According to r2SCAN+rVV10 shifted to the HSE06 gap, trigonal Cs₃Ge₂Br₉ (P3m1) has a refractive index at long wavelengths of 2.24, an electronic permittivity of 5.02, a refractive index at 589 nm of 1.47, a birefringence at long wavelengths of 0.011, a birefringence at 589 nm of 0.258 and an onset of direct absorption at 1 per μm of 1.50 eV.
At the optPBE-vdW level, tetragonal Zr₂TiCu₃ (P4/mmm) shows a net magnetic moment of 0.07 μB/atom.
According to r2SCAN with HSE06 band edges, Li on Zn's site in La2Zn2O5 (Pnma) (site 4a at 0 0 0, in the growth that favours it most) (remark: further charges may be stable) has a formation energy with Fermi level at valence band top (charge +1) of 0.82 eV and a formation energy with Fermi level at valence band top (charge -1) of 0.56 eV.
At the HSE06 hybrid DFT level, Cu3ScS4 (Cmmm) shows a lowest optical phonon at the zone centre (negative if imaginary) of -202.5 cm⁻¹.
At the r2SCAN meta-GGA level, hexagonal Sc₂AsTe (P6₃/mmc) shows an elastic constant (C11) of 140 GPa, an elastic constant (C12) of 44.7 GPa, an elastic constant (C13) of 53.0 GPa, an elastic constant (C33) of 141 GPa and an elastic constant (C44) of 67.6 GPa.
According to r2SCAN meta-GGA, rhombohedral GaAl₆P₄As₃ (R3m) has a formation energy of -0.66 eV/atom.
According to r2SCAN meta-GGA, monoclinic InAl₂CrS₆ (C2/c) (600 K) has a cubic forces at classical thermal displacements percent of harmonic of 25, a four phonon percent of heat carrying phonons scattering of 15 and a tunnelling percent of conductivity of 17.
At the r2SCAN+rVV10 level, a monoclinic CaYCuTe₃(001) slab (P2₁/m) (terminated by 2 Te, with Y beneath, from the bulk band edges) shows a surface ionization energy of 4.78 eV.
According to r2SCAN meta-GGA, rhombohedral SrGa₂As₂O₇ (R32) (remark: signs depend on the cell's orientation) has an electrons' part of the Pockels coefficient (r11) of -0.87 pm/V and an electrons' part of the Pockels coefficient (r41) of 0.00 pm/V.
At the r2SCAN+rVV10 shifted to the HSE06 gap level, CsICl2 (R-3m) shows a refractive index at long wavelengths of 1.65, an electronic permittivity of 2.74, a refractive index at 589 nm of 1.70, a birefringence at long wavelengths of 0.472, a birefringence at 589 nm of 0.551 and an onset of direct absorption at 1 per μm of 3.95 eV.
According to DFT (PBEsol), tetragonal BaGaAlSe₄ (P4/nbm) ((001)-plane biaxial strain: -0.75%) has a lowest optical phonon at the zone centre (negative if imaginary) of 31.22 cm⁻¹.
At the DFT (PBEsol) level, orthorhombic hafnium germanate (Cmmm) shows a formation energy of -2.56 eV/atom.
According to PBEsol+DMFT, orthorhombic CoTeI (Pmmn) (P = 1 GPa) has a largest lasting moment of a d shell in the paramagnet of 0.194 μB, a largest instantaneous moment of a d shell of 1.350 μB and a mass enhancement of the quasiparticles of 1.524.
According to r2SCAN+rVV10, CdBeTe2 (Cm) has a mean on site force constant (Cd) of 86 N/m, a mean on site force constant (Be) of 88 N/m and a mean on site force constant (Te) of 122 N/m.
At the r2SCAN meta-GGA level, cubic Pt₂Sc₂O₇ (Fd-3m) shows a volume of 10.9 Å³/atom.
At the r2SCAN+rVV10 level, a rhombohedral (COS)(CO₂)₇(20-25) slab (R3) shows a surface energy of 0.12 J/m2.
According to r2SCAN meta-GGA, tetragonal LiMgInF₆ (P4₂nm) has a quadrupole coupling size (Mg) of 2.93 MHz, a highest NQR line (Mg) of 0.853 MHz, a field gradient Vzz (In) of 4.86 ×10²¹ V/m², a field gradient's asymmetry (In) of 0.75, a quadrupole coupling size (In) of 90.7 MHz and a highest NQR line (In) of 14.4 MHz.
At the HSE06 hybrid DFT level, monoclinic Ba₂GeAs₂ (P2₁/c) shows a calculated least direct gap of 1.17 eV and a calculated band gap with spin-orbit coupling of 0.90 eV.
At the r2SCAN+rVV10 with HSE06 band edges level, a film of MgPd(111) on Cu₂MgSiSe₄(010) (remark: this method failed a lab check: a barrier's change between two metals on one substrate) shows an electron barrier of 1.05 eV and a hole barrier of 1.07 eV.
At the Boltzmann equation in r2SCAN+rVV10 level, tetragonal MgCd₂As₂ (P4₂/nmc) (temperature: 300) shows a mean lattice thermal conductivity at 300 K by the Boltzmann equation in r2SCAN of 1.12 W/(m K), a lattice thermal conductivity in its worst direction at 300 K by the Boltzmann equation in r2SCAN of 1.12 W/(m K), a ratio of the best direction's lattice thermal conductivity to the worst's at 300 K by the Boltzmann equation in r2SCAN of 1.01, a mean width of the phonons, as a share of their frequency, in r2SCAN with dispersion forces at 300 K of 3.5 % and a share of the lattice thermal conductivity that is tunnelling between modes in r2SCAN with dispersion forces at 300 K of 21 %.
According to r2SCAN meta-GGA, tetragonal Nb₂Rh₂GaSb (I-42d) has a calculated least direct gap with spin-orbit coupling of 0.51 eV.
At the HSE06 hybrid DFT level, a titanium-on-hafnium substitution adjacent to a barium-on-hafnium substitution (TiHf–BaHf) in monoclinic hafnium oxide shows a binding energy (positive if they attract) (Fermi level at mid-gap) of 0.79 eV and a binding energy (positive if they attract) (Fermi level at the conduction band's bottom) of -0.34 eV.
At the r2SCAN meta-GGA level, a cadmium-on-gallium substitution adjacent to a carbon-on-nitrogen substitution (CdGa–CN) in gallium nitride shows a lowest energy found relative to the nearest pair (charge -2, 3.23 Å apart) of -0.58 eV, a lowest energy found relative to the nearest pair (charge -2, 3.73 Å apart) of -0.56 eV, a lowest energy found relative to the nearest pair (charge -2, 3.74 Å apart) of -0.54 eV and a lowest energy found relative to the nearest pair (charge -2, 4.54 Å apart) of -0.51 eV.
At the r2SCAN+rVV10 level, orthorhombic C₁₀H₁₀CoI (Cmcm) shows a field gradient Vzz (Co) of 15.9 ×10²¹ V/m², a field gradient's asymmetry (Co) of 0.00, a quadrupole coupling size (Co) of 161 MHz, a highest NQR line (Co) of 34.5 MHz, a field gradient Vzz (I) of 1.12 ×10²¹ V/m² and a field gradient's asymmetry (I) of 0.25.
According to r2SCAN meta-GGA, InGaP₂(001) covered by Ru₂B₃ has an interface energy of 1.15 J/m².
According to DFT (PBEsol), trigonal In₂Al₄As₃P₃ (P3m1) ((0001)-plane biaxial strain: +1.5%) has a calculated smallest direct gap of 0.955 eV.
At the r2SCAN meta-GGA level, a monoclinic Au₂InGa(10-1) slab (P2₁/m) (terminated by half a layer of Ga, with Au beneath) shows an outer atoms move out from slab middle (Ga) of -0.13 Å.
According to r2SCAN meta-GGA, Li3Ho2ErSe6 (C2/m) has a formation energy of -1.96 eV/atom.
According to r2SCAN+U+rVV10, CsLiMoBr6 (C2) has a Curie temperature of 7.8 K, a mean field temperature of 19 K, a Curie Weiss temperature of 19 K and a magnon bandwidth of 10 meV.
According to r2SCAN+rVV10, Rb2NdTbS4 (P2/m) has a volume of 28.1 Å³/atom.
According to r2SCAN meta-GGA, rhombohedral chromium aluminum carbide (R-3m) has a mean on site force constant (Cr) of 234 N/m, a mean on site force constant (Al) of 98 N/m and a mean on site force constant (C) of 280 N/m.
According to r2SCAN+rVV10, rhombohedral K₄ScPu₃Te₈ (R-3m) has an electron mass (in the ab plane) of 7.6 m_e.